Computed values

Calculations on monoclinic AlIn2PAs2 (space group Cm, #8) with GGA-PBE yield a cell volume V of 316.0 Å³, a number of atoms in the cell of 12 and a volume per atom of 26.33 Å³.

Calculations on monoclinic SmPmK2Te4 (space group P2/m, #10) with r2SCAN+rVV10 yield a unit cell volume (Z = 1) of 289.8 Å³.

With GGA-PBEsol, we obtain for V2C (space group P-3m1) a unit cell volume (3 atoms) of 32.00 Å³.

With GGA-PBEsol, we obtain for hexagonal Ti3SiN2 (space group P63/mmc, #194) a cell volume V (12 atoms) of 133.2 Å³.